First-principles data

## Zr₂Ir₃Ga₉ [No. 63]
DFT (r2SCAN) results
E_above_hull: 0.0 meV atom⁻¹
cohesive energy of the solid: 4.78 eV atom⁻¹
N(EF): 0.14 per eV per atom
band-structure Sommerfeld coefficient γ_band: 4.8 mJ/(mol K²)
volumetric mass density: 10.41 g/cm^3
formation energy per atom including spin-orbit coupling: -0.608 eV atom⁻¹

## Sr₃Ag₃Sn [No. 12]
DFT (r2SCAN) results
E_above_hull: 88 meV atom⁻¹
cohesive energy of the solid: 2.84 eV atom⁻¹
N(EF): 0.44 per eV per atom
band-structure Sommerfeld coefficient γ_band: 7.28 mJ/(mol K²)
volumetric mass density: 5.34 g/cm^3
formation energy per atom including spin-orbit coupling: -0.374 eV atom⁻¹

## FeCo₆ [No. 166]
DFT (r2SCAN) results
E_above_hull: 10 meV atom⁻¹
cohesive energy of the solid: 4.77 eV atom⁻¹
N(EF): 0.90 per eV per atom
band-structure Sommerfeld coefficient γ_band: 14.91 mJ/(mol K²)
volumetric mass density: 8.76 g/cm^3

## Ho₃Ru₂Ge₃ [No. 63]
DFT (r2SCAN) results
E_above_hull: 12 meV atom⁻¹
N(EF): 0.37 per eV per atom
band-structure Sommerfeld coefficient γ_band: 7.04 mJ/(mol K²)
volumetric mass density: 9.65 g/cm^3